Computed values

Zr₂Hf₃Ir (R3̄m, No. 166) by r2SCAN -> unit cell volume (hexagonal axes, Z = 3) 382.8 Å³, volume per atom 21.26 Å³